With PBEsol, we obtain for Sr2Pd4Zn3In (P-4m2) a N(E) within ~0.4 eV of EF of 0.366 states/eV per atom.
Calculations on RuPt4Pd3 (I4/mmm) with HSEsol yield a N(E) within ~0.4 eV of EF of 1.047 states/eV per atom.